Simulation summary

## SnCu₄Pd [F4̄3m]
PBEsol results
volume of the conventional unit cell (24 atoms): 322.7 Å³

## SnIn₃Y₃Te₇ [R3]
r2SCAN results
cell volume V (hexagonal axes): 1416 Å³
number of atoms in the cell: 42
volume per atom: 33.71 Å³

## Sn₃Nb₂ [Cmce]
PET-MAD-S 1.6 (machine-learned potential) results
volume of the unit cell: 850.2 Å³
number of atoms in the cell: 40

## Al₇N₂P₄As [R3m]
r2SCAN+rVV10 results
volume of the unit cell (hexagonal axes): 741.5 Å³
number of atoms in the cell: 42

## Rh₂TcTi₃ [P4/mmm]
r2SCAN results
volume of the unit cell: 88.38 Å³
number of atoms in the cell: 6

## ZnLu₂S₄ [Pnma]
r2SCAN results
cell volume V (Z = 4): 635.0 Å³

## CrWN2 [Pmm2]
PET-OMAD-S (machine-learned potential) results
volume of the conventional unit cell: 36.19 Å³
number of atoms in the cell: 4

## NbNi₄Ge₃ [Pm]
PET-OMat-S (machine-learned potential) results
volume of the conventional unit cell (8 atoms): 108.4 Å³

## PdPtFeMn [Cmmm]
MACE-MPA-0 (machine-learned potential) results
cell volume (Z = 4): 232.8 Å³
volume per atom: 14.55 Å³

## TlBC₄N₄ [I4₁/a]
r2SCAN+rVV10 results
conventional cell volume (40 atoms): 676.4 Å³
volume per atom: 16.91 Å³

## SnSF₂ [P4/mmm]
PET-OMAD-S (machine-learned potential) results
volume of the conventional unit cell (Z = 1): 83.59 Å³

## MoNb₂Ta₂Ti₄ [P1̄]
r2SCAN results
conventional cell volume: 155.7 Å³
number of formula units Z: 1

## CdPb₅Se₆ [C2/m]
GFN1-xTB (tight binding) results
unit cell volume: 627.1 Å³
number of atoms in the cell: 24
volume per atom: 26.13 Å³

## Ti₄B₂N [C2/m]
r2SCAN results
unit cell volume: 159.2 Å³
number of atoms in the cell: 14
volume per atom: 11.37 Å³

## VNb₂Si₂ [P4/mbm]
r2SCAN results
cell volume V (10 atoms): 149.8 Å³

## ZnCaRb₂F₆ [Fm3̄m]
PBEsol results
unit cell volume: 619.6 Å³
number of atoms in the cell: 40
volume per atom: 15.49 Å³

## ordered Si₀.₅Ge₀.₅ [Iba2]
GFN1-xTB (tight binding) results
unit-cell volume (16 atoms): 340.6 Å³

## rock salt SnAs
SCAN results
cell volume (8 atoms): 189.3 Å³

## Ni₇Pt₃ [C2/m]
MEAM (force field) results
unit cell volume: 243.9 Å³
number of atoms in the cell: 20

## RbK3Ag4Se4 [I4mm]
HSE06 results
conventional cell volume (24 atoms): 649.6 Å³
volume per atom: 27.07 Å³

## IrAgRb₂Br₆ [Fm3̄m]
HSEsol results
cell volume (40 atoms): 1159 Å³
volume per atom: 28.98 Å³

## La2Pt2Mg [C2/m]
PBEsol results
cell volume (10 atoms): 230.8 Å³

## AuBa₂P [R3m]
PET-OMAD-S (machine-learned potential) results
conventional cell volume (hexagonal axes): 421.2 Å³
number of atoms in the cell: 12

## Zn₂LiNi₂Ca [P3̄m1]
MACE-MPA-0 (machine-learned potential) results
volume of the conventional unit cell (Z = 1): 100.4 Å³
volume per atom: 16.73 Å³

## TlF [P4/nmm]
vdW-DF-cx results
cell volume V: 83.72 Å³
number of formula units Z: 2

## Mg2CdTe3 [Cc]
r2SCAN results
unit cell volume (24 atoms): 820.6 Å³
volume per atom: 34.19 Å³

## Al₂CS [R3̄m]
r2SCAN results
volume of the conventional unit cell (hexagonal axes): 380.6 Å³
number of atoms in the cell: 24

## VSi₂ [Cmcm]
LDA results
unit cell volume (Z = 4): 150.7 Å³

## Na₂CO₃ [P6₃/mcm]
r2SCAN results
unit cell volume (Z = 2): 127.9 Å³

## ZnNa₂GeSe₄ [I4̄]
r2SCAN+rVV10 results
volume of the unit cell (Z = 2): 410.1 Å³
volume per atom: 25.63 Å³

## BiInCs₂Br₆ [Fm3̄m]
PBE results
volume of the conventional unit cell: 1715 Å³
number of formula units Z: 4

## Co₃YB₂ [P6/mmm]
rVV10 results
cell volume V: 66.24 Å³
number of formula units Z: 1